With r2SCAN, against HSE06's band edges, we obtain for Sc on Ge's site in Mg2GeO4 in Pnma an acceptor level above the VBM of 1.99 eV and a depth of the deepest CTL from the closest band edge of 1.99 eV.
Calculations on substitutional P on the Se site (PSe) in monoclinic Zn2CdSe3 in No. 9 with r2SCAN+rVV10, against HSE06's band edges yield an acceptor level above the VBM of 0.56 eV, a depth of the deepest CTL from the closest band edge of 0.56 eV, a peak emission energy E_em of the defect of 1.28 eV and a classical capture barrier of 1.72 eV.
Calculations on Cr on Pt's site in alpha-PtO2 in P-3m1 with r2SCAN+rVV10, against HSE06's band edges yield an acceptor level above the VBM of 1.44 eV, a depth of the deepest CTL from the closest band edge of 1.44 eV and a peak emission energy E_em of the defect of 1.36 eV.
Calculations on interstitial F in MgSnAsP in I212121 with a hydrogen-like model (on r2SCAN+rVV10's band mass) (remark: a hydrogen-like estimate) yield an acceptor level above the VBM of 0.04 eV and a depth of the deepest CTL from the closest band edge of 0.04 eV.